crystal & symmetry & method & D(E$_{F}$) [per eV per atom] \\
\hline
BaAg$_{4}$Au$_{8}$ & I4/mmm & r2SCAN & 0.20 \\